Computed values

When Bi₈Al₁₅OsAs₈ [C2] is calculated with HSE06, the computed Eg is 0.00 eV.